First-principles data

Calculations on trigonal Hg4Cd2Se3Te3 (P3m1, #156) with MS-B86bl yield a cell volume (Z = 1) of 391.0 Å³.

Calculations on BaLa2PtO5 (P4/mbm) with DFT (r2SCAN) yield a conventional cell volume of 283.7 Å³ and a number of formula units Z of 2.

With DFT (r2SCAN), we obtain for ThPa2C2O3 (R3m) a unit cell volume (hexagonal axes, 24 atoms) of 358.6 Å³.

Calculations on monoclinic IrCoAg2Te4 (P2/m, #10) with DFT-PBEsol yield a unit cell volume of 204.4 Å³ and a number of atoms in the cell of 8.

With DFT (r2SCAN), we obtain for orthorhombic Hg2MgS3 (Cmc2_1, #36) a cell volume V of 596.0 Å³, a number of atoms in the cell of 24 and a volume per atom of 24.83 Å³.

Calculations on tetragonal TlRbCl2 (P4/mmm, #123) with r²SCAN+rVV10 yield a volume of the unit cell of 112.8 Å³ and a number of formula units Z of 1.

Calculations on rhombohedral Al2Mo3Nb3 (R32, #155) with DFT-PBEsol yield a unit cell volume (hexagonal axes) of 381.6 Å³, a number of formula units Z of 3 and a volume per atom of 15.90 Å³.

With DFT-PBEsol, we obtain for CoNi3Au2Sn8 (Pm) a unit cell volume (14 atoms) of 270.0 Å³.

Calculations on trigonal Mo3S5Se (P3m1, #156) with r²SCAN+D3(BJ) yield a volume of the unit cell (9 atoms) of 163.9 Å³.

Calculations on Ba7ZrTa8O16N8 (Pm) with DFT (r2SCAN) yield a unit cell volume (Z = 1) of 554.8 Å³ and a volume per atom of 13.87 Å³.

Calculations on trigonal Bi2AuPd (P-3m1, #164) with DFT (r2SCAN) yield a volume of the conventional unit cell (Z = 1) of 96.72 Å³.

Calculations on cubic radium oxide (Fm-3m, #225) with PET-MAD-S 1.6 (machine-learned potential) yield a cell volume V (Z = 4) of 186.3 Å³ and a volume per atom of 23.29 Å³.

With DFT (r2SCAN), we obtain for orthorhombic Al4Be2Fe (Cmmm, #65) a unit cell volume (Z = 2) of 178.5 Å³ and a volume per atom of 12.75 Å³.

Calculations on LaEuSi4 (I-4m2) with DFT (r2SCAN) yield a unit cell volume of 256.9 Å³ and a number of formula units Z of 2.

With rMS-RPBEl, we obtain for Sn2SeTe (Pmm2) a cell volume (4 atoms) of 121.3 Å³.

With DFT (r2SCAN), we obtain for tetragonal OsFeSc4CsTe2 (P4/mmm, #123) a volume of the conventional unit cell (9 atoms) of 241.6 Å³.